{"formula": "NiPt(NH3)4(C2O4)2·4H2O", "sg": "I222", "xc": "r²SCAN+U+rVV10", "magnetic moment per atom [μ_B/atom]": 0.05}
{"formula": "Na2TlNbO4", "sg": "I-42m", "xc": "r2SCAN", "cell volume per atom [Å3/atom]": 16.4}
{"formula": "In2S3", "sg": "#148", "xc": "r2SCAN", "average self-force constant of In [N/m]": 115, "average self-force constant of S [N/m]": 111}
{"formula": "B20 OsSi", "case": "using the r²SCAN-relaxed structure", "xc": "evGW0", "calculated Eg [eV]": 0.83, "experimental value": "band gap = 0.34 eV (cubic FeSi type, 300 K)"}
{"formula": "TiVMoCo", "sg": "#99", "case": "(110)-oriented surface, d_slab = 10.6 Å", "xc": "HSE06", "density of states within about 0.2 eV of the Fermi energy [states/eV per atom]": 0.502}
{"formula": "Mg2OS", "sg": "#59", "case": "(001) plane strained biaxially by +1.6%", "xc": "HSE06", "calculated Eg [eV]": 4.28}
{"formula": "B20 CoSi", "sg": "P213", "case": "electrons", "xc": "HSE06 + spin-orbit coupling", "peak relaxation-time-normalized power factor at 300 K [×10¹⁰ W/(m K² s)]": 4.6, "peak relaxation-time-normalized power factor at 600 K [×10¹⁰ W/(m K² s)]": 17, "peak relaxation-time-normalized power factor at 900 K [×10¹⁰ W/(m K² s)]": 31}
{"formula": "Rh3Zn2Sb", "sg": "#164", "case": "uniaxial strain ∥ [11-20]: +3%, transverse dimensions constant", "xc": "r2SCAN", "density of states within about 0.2 eV of the Fermi energy [states/eV per atom]": 0.542, "ΔE vs. the undeformed cell [meV per atom]": 10.68, "uniaxial stress (tension positive) [GPa]": 7.475}
{"formula": "MgO", "sg": "#225", "case": "nitrogen atom occupying an oxygen lattice site", "xc": "HSE06", "total magnetisation (charge state +3) [μB]": 0, "total magnetisation (charge state +1) [μB]": 2, "total magnetisation (charge state 0) [μB]": 1, "total magnetisation (charge state -1) [μB]": 0}
{"formula": "P4132 Ta3Al2C(110) on P-4m2 AlGaAs2(100) [zincblende (110)]", "xc": "r²SCAN+rVV10", "shortest film–substrate distance [Å]": 2.12, "interface dipole Δ [eV]": -0.31}
{"formula": "KCuZrS3", "sg": "#63", "case": "conduction-band electrons", "xc": "r²SCAN + spin-orbit coupling", "remark": "The undoped crystal's own electrons and holes change the coefficient by 10 μV/K or more up to 10¹⁹ per cm³ at 900 K, and the second set's often at heavier doping and lower temperature too. Those values hang on the gap, and on giving electrons and holes the same relaxation time. r2SCAN usually makes a gap too narrow. HSE06 gives these bands a gap of 1.49 eV", "peak relaxation-time-normalized power factor at 300 K [×10¹⁰ W/(m K² s)]": 22, "peak relaxation-time-normalized power factor at 600 K [×10¹⁰ W/(m K² s)]": 41, "peak relaxation-time-normalized power factor at 900 K [×10¹⁰ W/(m K² s)]": 52}
{"formula": "Ba3Co10O17", "sg": "#166", "xc": "r2SCAN", "remark": "the magnetic order is undecided", "max. atomic moment [μB]": 2.72, "magnetic polarization J [T]": 0.13, "absolute DOS spin polarization at EF [%]": 42, "energy of the lowest non-ferromagnetic order relative to the ferromagnetic state [meV per magnetic atom]": -49}